We ran r²SCAN on CuAl2-type In₂Ag (-4.5% equibiaxial strain in (110)) and found that its wavenumber of the lowest-lying optical phonon at the Brillouin zone centre (negative if imaginary) is 43.71 cm⁻¹. When AgPdSn (R-3m) is calculated with PET-OMAD-S (machine-learned potential), the wavenumber of the lowest-lying optical phonon at the Brillouin zone centre (negative if imaginary) is 49.65 cm⁻¹. When La2CoRh2Ni (C2/m) is calculated with r²SCAN, the wavenumber of the lowest-lying optical phonon at the Brillouin zone centre (negative if imaginary) is 84.87 cm⁻¹. When RbB₂NbO₆ (R3̄) (lattice parameters set to KB₂NbO₆ values) is calculated with PBEsol, the wavenumber of the lowest-lying optical phonon at the Brillouin zone centre (negative if imaginary) is 94.65 cm⁻¹, the average high-frequency dielectric constant is 3.752, the directionally averaged long-wavelength refractive index is 1.937 and the double refraction (ne − no) is -0.342. As measured, unstrained RbB2NbO6 (phase not stated) has a refractive index of 1.777 (at 589 nm, middle principal value). When In2SeS (P-6m2) is calculated with rev-vdW-DF2, the wavenumber of the lowest-lying optical phonon at the Brillouin zone centre (negative if imaginary) is 18.32 cm⁻¹. We ran HSE06 on Ba₂TlKBr₆ (R3) and found that its wavenumber of the lowest-lying optical phonon at the Brillouin zone centre (negative if imaginary) is 34.64 cm⁻¹. When TiSnO₃ (P2₁/m) (+1.2% equibiaxial strain in (010)) is calculated with r2SCAN+rVV10, the wavenumber of the lowest-lying optical phonon at the Brillouin zone centre (negative if imaginary) is 55.77 cm⁻¹. When Ta2V3Re (R-3m) is calculated with HSE12s, the wavenumber of the lowest-lying optical phonon at the Brillouin zone centre (negative if imaginary) is 154.1 cm⁻¹. We ran PBEsol on InS (Pnnm) (+0.5% equibiaxial strain in (100)) and found that its wavenumber of the lowest-lying optical phonon at the Brillouin zone centre (negative if imaginary) is 41.16 cm⁻¹, its average high-frequency dielectric constant is 10.67 and its directionally averaged long-wavelength refractive index is 3.267. When epsilon-Ti₂N (P4₂/mnm) is calculated with HSE06, the wavenumber of the lowest-lying optical phonon at the Brillouin zone centre (negative if imaginary) is 72.24 cm⁻¹. When HPbSeCl (C2/m) (+1.5% equibiaxial strain in (001)) is calculated with r2SCAN+rVV10, the wavenumber of the lowest-lying optical phonon at the Brillouin zone centre (negative if imaginary) is 30.55 cm⁻¹. We ran PBEsol on NaAgSe (Cmme) and found that its wavenumber of the lowest-lying optical phonon at the Brillouin zone centre (negative if imaginary) is 39.55 cm⁻¹.